1. AlGeS (R-3m, no. 166), at a temperature of 600 K: r²SCAN+rVV10 median mean free path of heat carriers 34 nm, v_median of heat-carrying phonons 2.8 km s⁻¹, thermal-conductivity-weighted median phonon lifetime 12 ps
2. CaCrO(PO4) (C2/c, no. 15), at a temperature of 600 K: r²SCAN+U median mean free path of heat carriers 2.2 nm, v_median of heat-carrying phonons 3.4 km s⁻¹, thermal-conductivity-weighted median phonon lifetime 0.60 ps
3. Mg2VSbO6 (R3, no. 146), at a temperature of 600 K: DFT (r2SCAN) median mean free path of heat carriers 21 nm, v_median of heat-carrying phonons 4.1 km s⁻¹, thermal-conductivity-weighted median phonon lifetime 4.9 ps
4. magnesium nickel oxide (Mg2NiO3) (Immm, no. 71), at a temperature of 600 K: r²SCAN+U median mean free path of heat carriers 44 nm, v_median of heat-carrying phonons 5.0 km s⁻¹, thermal-conductivity-weighted median phonon lifetime 8.1 ps
5. strontium magnesium tungsten nitride (SrMg2WN4) (Pmn21, no. 31), at a temperature of 600 K: DFT (r2SCAN) median mean free path of heat carriers 47 nm, v_median of heat-carrying phonons 3.0 km s⁻¹, thermal-conductivity-weighted median phonon lifetime 12 ps
6. MgS (R3m), at 300 K: DFT (r2SCAN) median mean free path of heat carriers 67 nm, v_median of heat-carrying phonons 3.3 km s⁻¹, thermal-conductivity-weighted median phonon lifetime 18 ps
7. calcium nickel platinum oxide (CaNiPt3O8) (R-3m, no. 166), at a temperature of 600 K: r²SCAN+U median mean free path of heat carriers 45 nm, v_median of heat-carrying phonons 3.3 km s⁻¹, thermal-conductivity-weighted median phonon lifetime 12 ps
8. ordered inverse spinel Zn2SnO4 (P4122, no. 91), at a temperature of 300 K: DFT (r2SCAN) median mean free path of heat carriers 170 nm, v_median of heat-carrying phonons 3.3 km s⁻¹, thermal-conductivity-weighted median phonon lifetime 42 ps
9. Zn2GeF8 (C2/m, no. 12), at a temperature of 300 K: DFT (r2SCAN) median mean free path of heat carriers 14 nm, v_median of heat-carrying phonons 2.3 km s⁻¹, thermal-conductivity-weighted median phonon lifetime 4.4 ps
10. PdSnS (Pca21), at 600 K: DFT (r2SCAN) median mean free path of heat carriers 54 nm, v_median of heat-carrying phonons 2.4 km s⁻¹, thermal-conductivity-weighted median phonon lifetime 18 ps
11. strontium ytterbium tantalum oxide (Sr2YbTaO6) (P21/c, no. 14), at a temperature of 600 K: DFT (r2SCAN) median mean free path of heat carriers 12 nm, v_median of heat-carrying phonons 2.7 km s⁻¹, thermal-conductivity-weighted median phonon lifetime 4.5 ps
12. magnesium gallium fluoride (MgGaF5) (C2221, no. 20), at a temperature of 600 K: DFT (r2SCAN) median mean free path of heat carriers 15 nm, v_median of heat-carrying phonons 3.1 km s⁻¹, thermal-conductivity-weighted median phonon lifetime 4.1 ps
13. ZnCO3 (Pnma, no. 62), at a temperature of 600 K: DFT (r2SCAN) median mean free path of heat carriers 5.1 nm, v_median of heat-carrying phonons 3.0 km s⁻¹, thermal-conductivity-weighted median phonon lifetime 1.6 ps
14. β-RuP4 (P-1, no. 2), at a temperature of 300 K: DFT (r2SCAN) median mean free path of heat carriers 130 nm, v_median of heat-carrying phonons 4.4 km s⁻¹, thermal-conductivity-weighted median phonon lifetime 26 ps
15. magnesium nickel fluoride (MgNiF4) (I41md, no. 109), at a temperature of 600 K: r²SCAN+U median mean free path of heat carriers 11 nm, v_median of heat-carrying phonons 3.3 km s⁻¹, thermal-conductivity-weighted median phonon lifetime 3.0 ps
16. barium calcium phosphide (BaCa2P2) (P-3m1, no. 164), at a temperature of 300 K: r²SCAN+rVV10 median mean free path of heat carriers 46 nm, v_median of heat-carrying phonons 2.5 km s⁻¹, thermal-conductivity-weighted median phonon lifetime 16 ps
17. defect stannite ZnGa2Se4 (I-42m, no. 121), at a temperature of 300 K: DFT (r2SCAN) median mean free path of heat carriers 94 nm, v_median of heat-carrying phonons 2.1 km s⁻¹, thermal-conductivity-weighted median phonon lifetime 44 ps
18. zirconium telluride (Zr5Te4) (I4/m, no. 87), at a temperature of 600 K: DFT (r2SCAN) median mean free path of heat carriers 20 nm, v_median of heat-carrying phonons 2.1 km s⁻¹, thermal-conductivity-weighted median phonon lifetime 9.5 ps
19. Ba2GeS3F2 (Pnma), at 600 K: DFT (r2SCAN) median mean free path of heat carriers 22 nm, v_median of heat-carrying phonons 2.2 km s⁻¹, thermal-conductivity-weighted median phonon lifetime 7.3 ps
20. Sr2TeF2 (I4/mmm, no. 139), at a temperature of 600 K: DFT (r2SCAN) median mean free path of heat carriers 6.6 nm, v_median of heat-carrying phonons 2.2 km s⁻¹, thermal-conductivity-weighted median phonon lifetime 3.0 ps
21. orthorhombic perovskite ZnGeO3, at a temperature of 600 K: DFT (r2SCAN) median mean free path of heat carriers 8.9 nm, v_median of heat-carrying phonons 3.5 km s⁻¹, thermal-conductivity-weighted median phonon lifetime 2.5 ps
22. antiperovskite Mn4N, at a temperature of 300 K: DFT (r2SCAN) median mean free path of heat carriers 30 nm, v_median of heat-carrying phonons 2.6 km s⁻¹, thermal-conductivity-weighted median phonon lifetime 16 ps
23. BaCr2(P2O7)2 (P-1, no. 2), at a temperature of 300 K: r²SCAN+U median mean free path of heat carriers 17 nm, v_median of heat-carrying phonons 2.8 km s⁻¹, thermal-conductivity-weighted median phonon lifetime 6.7 ps
24. MoO3-II, at a temperature of 300 K: r²SCAN+rVV10 median mean free path of heat carriers 17 nm, v_median of heat-carrying phonons 3.3 km s⁻¹, thermal-conductivity-weighted median phonon lifetime 5.7 ps